First-principles data

At the GGA-PBE level, rutile-type palladium(II) fluoride shows a unit cell volume (Z = 2) of 85.35 Å³.